crystal	symmetry	theory	formation enthalpy [eV/atom]
Na3Mn2O5	P-1	r²SCAN+U	-1.9